AuAlTe2 (space group P-1)
functional: r2SCAN+rVV10 shifted to the HSE06 gap
refractive index in the long-wavelength limit: 3.06
high-frequency relative permittivity: 9.35
index of refraction at 589 nm: 3.72
double refraction at long wavelengths: 0.356
Δn(589 nm): 0.800
direct absorption edge (α = 1 μm⁻¹): 2.06 eV

Hf2TiSe6 (space group C2/m)
functional: r2SCAN+rVV10 shifted to the HSE06 gap
refractive index in the long-wavelength limit: 3.41
high-frequency relative permittivity: 11.6
index of refraction at 589 nm: 4.38
double refraction at long wavelengths: 0.895
Δn(589 nm): 1.610
direct absorption edge (α = 1 μm⁻¹): 0.74 eV

CsGdCrS3 (space group Cmcm)
functional: r2SCAN+rVV10 shifted to the HSE06 gap
refractive index in the long-wavelength limit: 2.22
high-frequency relative permittivity: 4.91
index of refraction at 589 nm: 2.39
double refraction at long wavelengths: 0.259
Δn(589 nm): 0.401
direct absorption edge (α = 1 μm⁻¹): 2.27 eV

CdNiGe2O6 (space group C2/c)
functional: r2SCAN+U shifted to the HSE06 gap
refractive index in the long-wavelength limit: 1.89
high-frequency relative permittivity: 3.58
index of refraction at 589 nm: 1.93
double refraction at long wavelengths: 0.033
Δn(589 nm): 0.034
νd: 34

KBe4P3 (space group P4/mmm)
functional: r2SCAN shifted to the HSE06 gap
refractive index in the long-wavelength limit: 2.77
high-frequency relative permittivity: 7.70
index of refraction at 589 nm: 2.91
double refraction at long wavelengths: 0.111
Δn(589 nm): 0.009
direct absorption edge (α = 1 μm⁻¹): 1.65 eV

Sr2AlGeAs (space group P21/m)
functional: r2SCAN+rVV10 shifted to the HSE06 gap
refractive index in the long-wavelength limit: 3.51
high-frequency relative permittivity: 12.3
index of refraction at 589 nm: 3.62
double refraction at long wavelengths: 0.693
Δn(589 nm): 0.208
direct absorption edge (α = 1 μm⁻¹): 1.15 eV

Ba4RhIr2O10 (space group Cmc21)
functional: r2SCAN shifted to the HSE06 gap
refractive index in the long-wavelength limit: 2.90
high-frequency relative permittivity: 8.39
index of refraction at 589 nm: 3.86
double refraction at long wavelengths: 0.497
Δn(589 nm): 2.114
direct absorption edge (α = 1 μm⁻¹): 1.33 eV

Cs3Cr2Cl9 (space group P63/mmc)
functional: r2SCAN+U+rVV10 shifted to the HSE06 gap
refractive index in the long-wavelength limit: 1.79
high-frequency relative permittivity: 3.19
index of refraction at 589 nm: 1.82
double refraction at long wavelengths: 0.018
Δn(589 nm): 0.022
νd: 29

K2ZrW3O12 (space group R-3m)
functional: r2SCAN shifted to the HSE06 gap
refractive index in the long-wavelength limit: 2.10
high-frequency relative permittivity: 4.40
index of refraction at 589 nm: 2.19
double refraction at long wavelengths: 0.043
Δn(589 nm): 0.042
νd: 17

TlSc(BO3)2 (space group R-3)
functional: r2SCAN shifted to the HSE06 gap
refractive index in the long-wavelength limit: 1.94
high-frequency relative permittivity: 3.75
index of refraction at 589 nm: 1.98
double refraction at long wavelengths: 0.099
Δn(589 nm): 0.110
νd: 30

Ca2ZnP2 (space group Cmc21)
functional: r2SCAN shifted to the HSE06 gap
refractive index in the long-wavelength limit: 2.87
high-frequency relative permittivity: 8.22
index of refraction at 589 nm: 3.33
double refraction at long wavelengths: 0.019
Δn(589 nm): 0.076
direct absorption edge (α = 1 μm⁻¹): 2.14 eV

Li4Y3InS8 (space group R-3m)
functional: r2SCAN shifted to the HSE06 gap
refractive index in the long-wavelength limit: 2.37
high-frequency relative permittivity: 5.64
index of refraction at 589 nm: 2.54
double refraction at long wavelengths: 0.088
Δn(589 nm): 0.109
direct absorption edge (α = 1 μm⁻¹): 2.28 eV

CoO2H (space group R-3m)
functional: r2SCAN+U shifted to the HSE06 gap
refractive index in the long-wavelength limit: 2.20
high-frequency relative permittivity: 4.84
index of refraction at 589 nm: 2.28
double refraction at long wavelengths: 0.043
Δn(589 nm): 0.049
νd: 21

GaBr (space group C2/m)
functional: r2SCAN+rVV10 shifted to the HSE06 gap
refractive index in the long-wavelength limit: 2.53
high-frequency relative permittivity: 6.40
index of refraction at 589 nm: 2.27
double refraction at long wavelengths: 1.111
Δn(589 nm): 0.647
direct absorption edge (α = 1 μm⁻¹): 1.46 eV

NiMnF6 (space group R-3)
functional: r2SCAN+U shifted to the HSE06 gap
refractive index in the long-wavelength limit: 1.74
high-frequency relative permittivity: 3.03
index of refraction at 589 nm: 1.79
double refraction at long wavelengths: 0.021
Δn(589 nm): 0.025
νd: 19

RbNiCrF6 (space group P312)
functional: r2SCAN+U shifted to the HSE06 gap
refractive index in the long-wavelength limit: 1.45
high-frequency relative permittivity: 2.09
index of refraction at 589 nm: 1.46
double refraction at long wavelengths: 0.019
Δn(589 nm): 0.020
νd: 72

TlLuS2 (space group R-3m)
functional: r2SCAN shifted to the HSE06 gap
refractive index in the long-wavelength limit: 2.60
high-frequency relative permittivity: 6.75
index of refraction at 589 nm: 2.78
double refraction at long wavelengths: 0.097
Δn(589 nm): 0.122
direct absorption edge (α = 1 μm⁻¹): 3.26 eV

PbBeF4 (space group Pnma)
functional: r2SCAN shifted to the HSE06 gap+SOC
refractive index in the long-wavelength limit: 1.63
high-frequency relative permittivity: 2.67
index of refraction at 589 nm: 1.65
double refraction at long wavelengths: 0.015
Δn(589 nm): 0.017
νd: 44
expt.: PbBeF4 (phase not stated): refractive index = 1.612 (at 589 nm, least principal value)